r2SCAN predicts that PtSSi (Pca2_1) has a calculated direct band gap with SOC of 1.84 eV.
r2SCAN predicts that rhombohedral lead niobate (R3m) has a calculated direct band gap with SOC of 3.10 eV.